First-principles data

orthorhombic Bi2SnIn2Ba [Pmc2_1] / r2SCAN+rVV10 / orbital-resolved DOS at EF for Bi 6p (eV⁻¹ per Bi atom) 0.23
monoclinic ZnMg5 [Cm] / DFT (r2SCAN) / orbital-resolved DOS at EF for Zn 3d (eV⁻¹ per Zn atom) 0.004
Heusler CuAuZn2 [Fm-3m] / DFT (r2SCAN) / orbital-resolved DOS at EF for Cu 3d (eV⁻¹ per Cu atom) 0.064 / orbital-resolved DOS at EF for Au 5d (eV⁻¹ per Au atom) 0.055 / orbital-resolved DOS at EF for Zn 3d (eV⁻¹ per Zn atom) 0.005
Nb4W2Ge3C3 [C2/c] / DFT (r2SCAN) / orbital-resolved DOS at EF for Nb 4d (eV⁻¹ per Nb atom) 0.67 / orbital-resolved DOS at EF for W 5d (eV⁻¹ per W atom) 0.79 / orbital-resolved DOS at EF for Ge 4s (eV⁻¹ per Ge atom) 0.030 / orbital-resolved DOS at EF for Ge 4p (eV⁻¹ per Ge atom) 0.23 / orbital-resolved DOS at EF for C 2p (eV⁻¹ per C atom) 0.098
Mg2Pd8In [C2/m] / DFT (r2SCAN) / orbital-resolved DOS at EF for Pd 4d (eV⁻¹ per Pd atom) 0.26 / orbital-resolved DOS at EF for In 5s (eV⁻¹ per In atom) 0.079 / orbital-resolved DOS at EF for In 5p (eV⁻¹ per In atom) 0.35
tetragonal AuPdBa2 [P4/mmm] / DFT (r2SCAN) / orbital-resolved DOS at EF for Ba 5d (eV⁻¹ per Ba atom) 0.69 / orbital-resolved DOS at EF for Pd 4d (eV⁻¹ per Pd atom) 0.095 / orbital-resolved DOS at EF for Au 5d (eV⁻¹ per Au atom) 0.027
orthorhombic CoNdSi2 [Cmcm] / DFT (r2SCAN) / orbital-resolved DOS at EF for Nd 5d (eV⁻¹ per Nd atom) 0.50 / orbital-resolved DOS at EF for Co 3d (eV⁻¹ per Co atom) 0.78 / orbital-resolved DOS at EF for Si 3p (eV⁻¹ per Si atom) 0.21
orthorhombic MoW6Nb [Cmmm] / DFT (r2SCAN) / orbital-resolved DOS at EF for Nb 4d (eV⁻¹ per Nb atom) 0.32 / orbital-resolved DOS at EF for W 5d (eV⁻¹ per W atom) 0.32 / orbital-resolved DOS at EF for Mo 4d (eV⁻¹ per Mo atom) 0.32
monoclinic ZnOsTh2 [P2_1/m] / DFT (r2SCAN) / orbital-resolved DOS at EF for Th 6d (eV⁻¹ per Th atom) 0.70 / orbital-resolved DOS at EF for Th 5f (eV⁻¹ per Th atom) 0.20 / orbital-resolved DOS at EF for Os 5d (eV⁻¹ per Os atom) 0.28 / orbital-resolved DOS at EF for Zn 3d (eV⁻¹ per Zn atom) 0.011
orthorhombic Au5PtLa6 [Immm] / DFT (r2SCAN) / orbital-resolved DOS at EF for La 5d (eV⁻¹ per La atom) 0.95 / orbital-resolved DOS at EF for La 4f (eV⁻¹ per La atom) 0.13 / orbital-resolved DOS at EF for Pt 5d (eV⁻¹ per Pt atom) 0.20 / orbital-resolved DOS at EF for Au 5d (eV⁻¹ per Au atom) 0.10
cubic Mo4ZrHf [F-43m] / DFT (r2SCAN) / orbital-resolved DOS at EF for Hf 5d (eV⁻¹ per Hf atom) 0.42 / orbital-resolved DOS at EF for Zr 4d (eV⁻¹ per Zr atom) 0.43 / orbital-resolved DOS at EF for Mo 4d (eV⁻¹ per Mo atom) 0.41
orthorhombic PtNi [Cmm2] / DFT (r2SCAN) / orbital-resolved DOS at EF for Ni 3d (eV⁻¹ per Ni atom) 1.06 / orbital-resolved DOS at EF for Pt 5d (eV⁻¹ per Pt atom) 0.70